Calculated properties

Q: What does r2SCAN+SOC give for NaZnP (P4/nmm) (remark: The undoped crystal's own electrons and holes change the coefficient by 10 μV/K or more up to 10¹⁸ per cm³ at 900 K, and the second set's often at heavier doping and lower temperature too. Those values hang on the gap, and on giving electrons and holes the same relaxation time. r2SCAN usually makes a gap too narrow. HSE06 gives these bands a gap of 1.75 eV)?
A: The undoped Seebeck coefficient (a, 600 K) is -280 μV/K, the undoped Seebeck coefficient (a, 900 K) is -164 μV/K, the undoped Seebeck coefficient (c, 600 K) is 362 μV/K and the undoped Seebeck coefficient (c, 900 K) is 224 μV/K.